DFT results

Task: estimate the DFT-r2SCAN result for UZnSr2S5 (space group Cmc2_1, no. 36).
Answer: field gradient Vzz (Zn) 6.28 ×10²¹ V/m², field gradient's asymmetry (Zn) 0.68, quadrupole coupling size (Zn) 18.5 MHz and highest NQR line (Zn) 5.17 MHz

Q: What does DFT-r2SCAN give for AlMoP (space group I4mm, no. 107)?
A: The computed band gap is 0.0 eV.

Task: estimate the DFT-r2SCAN result for Ag2Mg4Ba (space group P4_2/mnm, no. 136).
Answer: plasma frequency 4.50 eV, rms Fermi velocity 6.17 ×10⁵ m/s, resistivity times mean free path 16.5 ×10⁻¹⁶ Ω m², lowest plasma frequency 4.21 eV, highest plasma frequency 5.05 eV and resistivity times mean free path along best axis 13.6 ×10⁻¹⁶ Ω m²

Q: What does Stillinger-Weber (force field) give for ordered Zn0.25Hg0.75Te (space group Amm2, no. 38)?
A: The volume is 32 Å³ per atom.

Q: What does DFT-r2SCAN give for TiGdGe (space group P4/nmm, no. 129)?
A: The mean Bader charge (Gd) is 1.28 e, the mean Bader charge (Ti) is 0.86 e and the mean Bader charge (Ge) is -2.14 e.

Task: estimate the DFT-HSE06 result for CuLiNaF6 (space group P312, no. 149).
Answer: density of states within about 0.2 eV of the Fermi level 0.482 states/eV per atom, spin polarisation near the Fermi level 100 % and largest spin moment on one atom 0.847 μB

Q: What does DFT-HSE06 give for Li4CoCrO6 (space group C2)?
A: The sizes of the largest moments within atomic spheres (Cr) is 1.65 μB and the sizes of the largest moments within atomic spheres (Co) is 0.99 μB.

Task: estimate the HSE06+D3(BJ) result for V2WS4Se2 (space group P3m1, no. 156).
Answer: net moment 0.2 μB per atom

Q: What does r²SCAN+U give for Co2O(AsO4) (space group Pnnm)?
A: The energy above hull is 68 meV/atom and the density is 4.40 g/cm³.

Q: What does DFT-r2SCAN give for Zn11AuZr (space group C2/m, no. 12)?
A: The unscreened plasma energy of free electrons is 5.02 eV, the least unscreened plasma energy over polarisations is 4.17 eV, the lowest plasmon is 12.91 eV, the plasmonic quality −ε1/ε2 at 633 nm is 0.02, the sunlight absorbed by an opaque piece is 37 % and the daylight through a 10 nm film is 19 %.

Q: What does r²SCAN+rVV10 give for Ce2PCl2 (space group P-3m1, no. 164)?
A: The site moments (Ce) is 1.02 μB.

Task: estimate the DFT-HSE06 result for a Si_O center in Zr18.18Al18.18O63.64 glass (mean over sites) (remark: this method missed its lab check; a learned potential made the glass).
Answer: vertical level above valence band (charge -1 to 0) 3.32 eV, vertical level below conduction band (charge -1 to 0) 1.92 eV, vertical level above valence band (charge -2 to -1) 3.05 eV and vertical level below conduction band (charge -2 to -1) 2.22 eV